Computed values

Crystal, Space group, Theory, Remark, Calculated bandgap [eV]
SrRh2Sn2, I4/mmm, HISS, -, 0.00
Tl2RuCl2F4, P-1, HSE06, -, 1.77
Nd2Ni2Al, Immm, r2SCAN, 4f levels left out, 0.00
Hf2GaAs3, P-4m2, BEEF-vdW, -, 0.00
HfZr2Ta2O11, C2, HSE06, -, 4.36
TiTaMo4, F-43m, PBEsol, -, 0.00
Rb2KPbF8, P2/m, HSE06, -, 4.07
AcPd4H6, P1, r2SCAN, -, 0.00